Simulation summary

At the r2SCAN+SOC level, gamma-manganese(III) oxyhydroxide in P2$_1$/c shows an orbital moment μ$_L$ of Mn for b-axis magnetisation of -0.016 μ_B.